DFT results

Compound  Symmetry  Method  Result
tetragonal silver indium sulfide  -  TM  volume of the conventional unit cell 388.3 Å³; number of atoms in the cell 16
In9 K1 Ni2  P6/mmm  r2SCAN  volume of the unit cell 287.2 Å³; number of atoms in the cell 12; volume per atom 23.93 Å³
Cs1 La1 Te3 Zn1  Cmcm  r2SCAN  volume of the unit cell (Z = 4) 953.3 Å³; volume per atom 39.72 Å³
Ir6 Mg5 Sn1  Cmmm  r2SCAN  unit cell volume (Z = 2) 361.0 Å³; volume per atom 15.04 Å³
RbCsSc2S4  P-6m2  TM  conventional cell volume (8 atoms) 197.5 Å³; volume per atom 24.69 Å³
Cr4 Ta1 Ti1  F-43m  optB88-vdW  unit cell volume (24 atoms) 323.0 Å³
Al1 Nb1 O6 Pb2  P4/mmm  PBE  unit-cell volume (10 atoms) 125.5 Å³
W2Te3  P-1  r2SCAN+rVV10  unit cell volume (Z = 12) 2118 Å³
Ge1 Ta1  Fm-3m  LDA  unit-cell volume (Z = 4) 137.4 Å³
C6 Ir1 Si1 Sr2  P-6m2  PBEsol  volume of the unit cell 145.4 Å³; number of formula units Z 1
Ca4 O10 Sn3  Cmce  r2SCANh  unit cell volume 980.6 Å³; number of atoms in the cell 68
Ba2 Se6 Sn1 Zr1  P4/mmm  MACE-MPA-0 (machine-learned potential)  unit cell volume (10 atoms) 304.0 Å³
Nb1 O5 Sb1  P4/nmm  r2SCAN  unit-cell volume (14 atoms) 198.6 Å³
Eu1 Sn2  P-3m1  PET-OMat-S (machine-learned potential)  conventional cell volume 94.08 Å³; number of atoms in the cell 3
Al1 Cu2 Ga1 O4  P-31m  SevenNet-l3i5 (machine-learned potential)  volume of the conventional unit cell 258.2 Å³; number of formula units Z 3; volume per atom 10.76 Å³
Nb1 O8 Ru3  Cmmm  SevenNet-l3i5 (machine-learned potential)  unit cell volume 268.5 Å³; number of formula units Z 2; volume per atom 11.19 Å³